DFT results

Formula  Symmetry  Theory  Remark  Result
Li2Si  R-3m  MACE-MPA-0 (machine-learned potential)  -  unit cell volume (hexagonal axes, Z = 6) 306.7 Å³
MoNi₂  I4/mmm  vdW-DF3-opt1  -  conventional cell volume (6 atoms) 72.03 Å³
PtFe  Pm3̄m  PBEsol  not the ground state  unit cell volume (Z = 1) 27.31 Å³
RbMgP  P4/nmm  HSE06  -  volume of the unit cell 160.8 Å³; number of formula units Z 2; volume per atom 26.80 Å³
K6NbAsSe8  R3  PET-MAD-S 1.6 (machine-learned potential)  -  conventional cell volume (hexagonal axes) 1543 Å³; number of atoms in the cell 48; volume per atom 32.14 Å³
PtNi₂  P2/m  MEAM (force field)  -  volume of the conventional unit cell 74.42 Å³; number of atoms in the cell 6
Bi₂S₃  R3̄m  PBEsol  -  unit-cell volume (hexagonal axes) 349.0 Å³; number of formula units Z 3
K₂Sn₂Se₅  C2/c  r²SCAN+rVV10  -  unit-cell volume (Z = 4) 1067 Å³; volume per atom 29.63 Å³
C  Ia-3  MACE-MPA-0 (machine-learned potential)  -  cell volume V (16 atoms) 87.79 Å³; volume per atom 5.487 Å³
half-Heusler TiNiSn  -  r2SCAN  -  unit cell volume (12 atoms) 206.2 Å³; volume per atom 17.18 Å³
La₂Pa₂Te₇  Imm2  r²SCAN+rVV10  -  unit cell volume (22 atoms) 703.3 Å³
ordered Ba₀.₂Sr₀.₈O  C2/m  r²SCAN+rVV10  -  volume of the conventional unit cell 355.4 Å³; number of atoms in the cell 20